Calculated properties

compound  symmetry  functional  mean Al–neighbor distance (4 nearest neighbors) [Å]
AlLa2Ru2  C2/c, monoclinic  r²SCAN  2.588